Computed values

When BaIr₂Tl₅ (space group Immm) is calculated with DFT-PBEsol, the unit cell volume is 403.9 Å³ and the number of atoms in the cell is 16.
When NiAl (space group Pmmn) is calculated with DFT-PBEsol, the unit cell volume (Z = 2) is 48.78 Å³.